orthorhombic manganese iron silicide (MnFe4Si3) (Amm2, no. 38) / PBEsol, harmonic, at constant volume / constant-volume heat capacity at 298 K (PBEsol, harmonic approximation) 172.0 J/(mol K)
tetragonal titanium hafnium vanadium germanide (Ti2HfVGe2) (P-4m2, no. 115) / PBEsol+DMFT / coefficient of the T-linear term in the electronic heat capacity 15.834 mJ/(mol K²)
Ag2CuF5 (Pbam) / r²SCAN+U / E above hull 42 meV per atom / density of states at the Fermi level 0.40 per eV per atom / bare electronic specific heat coefficient γ 7.60 mJ/(mol K²) / density 6.40 g/cm3
La2VN2 (C2/m) / r2SCAN / E above hull 55 meV per atom / cohesive energy E_c 5.63 eV/atom / density of states at the Fermi level 0.56 per eV per atom / bare electronic specific heat coefficient γ 6.60 mJ/(mol K²) / density 6.71 g/cm3
orthorhombic hafnium arsenide (Hf2As) (Pnma, no. 62) / r2SCAN / E above hull 37 meV per atom / cohesive energy E_c 6.06 eV/atom / density of states at the Fermi level 0.50 per eV per atom / bare electronic specific heat coefficient γ 3.51 mJ/(mol K²) / density 12.41 g/cm3 / ΔH_f (incl. SOC) -0.869 eV/atom
cubic Mg-Nb-Ru compound MgNbRu2 (Fm-3m, no. 225) / r2SCAN / E above hull 9 meV per atom / cohesive energy E_c 5.49 eV/atom / density of states at the Fermi level 0.68 per eV per atom / bare electronic specific heat coefficient γ 6.44 mJ/(mol K²) / density 8.78 g/cm3
tetragonal V-W compound V3W (P4/mmm, no. 123) / r2SCAN / E above hull 7 meV per atom / cohesive energy E_c 5.54 eV/atom / density of states at the Fermi level 1.21 per eV per atom / bare electronic specific heat coefficient γ 11.44 mJ/(mol K²) / density 10 g/cm3 / ΔH_f (incl. SOC) -0.037 eV/atom
filled skutterudite PrOs4P12 / r2SCAN (remark: 4f levels left out) / E above hull 11 meV per atom / density of states at the Fermi level 0.28 per eV per atom / bare electronic specific heat coefficient γ 11.2 mJ/(mol K²) / density 7.94 g/cm3 / ΔH_f (incl. SOC) -0.674 eV/atom; vs measured: Sommerfeld coefficient 56.4 mJ/(mol K²) (filled skutterudite, specific heat)